Computed values

1. orthorhombic cupric chloride [#58]: r2SCAN meta-GGA volume of the conventional unit cell (6 atoms) 135.3 Å³
2. Ga2Al2Te3S3 [Cm]: r2SCAN+D3(BJ) volume of the conventional unit cell 485.7 Å³, number of formula units Z 2